Calculated properties

Task: estimate the r²SCAN+U result for Li₃BiMnO₆ (C2, no. 5).
Answer: principal component of the electric field gradient at the bismuth site 16.9 ×10²¹ V/m², asymmetry parameter of the electric field gradient at Bi 0.18, abs(CQ) for Bi 172 MHz, position of the highest-frequency peak in the bismuth NQR spectrum 28.6 MHz, principal component of the electric field gradient at the manganese site 1.45 ×10²¹ V/m² and asymmetry parameter of the electric field gradient at Mn 0.18

Task: estimate the r²SCAN result for K2LiBP2O8 (P21/c).
Answer: principal component of the electric field gradient at the lithium site 0.032 ×10²¹ V/m², asymmetry parameter of the electric field gradient at Li 0.32, abs(CQ) for Li 0.031 MHz, position of the highest-frequency peak in the lithium NQR spectrum 0.016 MHz, principal component of the electric field gradient at the boron site 0.156 ×10²¹ V/m² and asymmetry parameter of the electric field gradient at B 0.83

Task: estimate the r²SCAN+rVV10 result for RbLi₂IBr₂ (P2₁/m, no. 11).
Answer: principal component of the electric field gradient at the rubidium site 1.09 ×10²¹ V/m², asymmetry parameter of the electric field gradient at Rb 0.29, abs(CQ) for Rb 3.52 MHz, position of the highest-frequency peak in the rubidium NQR spectrum 1.79 MHz, principal component of the electric field gradient at the lithium site -0.097 ×10²¹ V/m² and asymmetry parameter of the electric field gradient at Li 0.84

Q: What does r²SCAN give for Cu3Ag (Pmmm)?
A: The principal component of the electric field gradient at the silver site is 2.15 ×10²¹ V/m² and the asymmetry parameter of the electric field gradient at Ag is 0.12.